DFT results

cesium perchlorate (space group P4/nmm, #129) by r²SCAN => magnetization M 0.0 μB/atom
GaTeCl (space group Pnnm, #58) by r²SCAN => magnetization M 0.0 μB/atom
Rb4RuO4 (space group C2/m), +1.12% shear strain between [100] and [010] by GGA-PBEsol => magnetization M 0.2 μB/atom
Y5Mo2O12 (space group C2/m, #12), +3% [100] uniaxial strain by rMS-RPBEl => magnetization M 0.1 μB/atom
SrNpF6 (space group Fm-3m, #225) by r²SCAN => magnetization M 0.4 μB/atom
tetragonal scheelite BVO (space group I41/a, #88) by HSE => magnetization M 0.0 μB/atom
NbBi2Sb (space group P-1, #2) by r²SCAN+rVV10 => magnetization M 0.0 μB/atom
Mg5HfO4(BO3)2 (space group P2/m, #10) by r²SCAN => magnetization M 0.0 μB/atom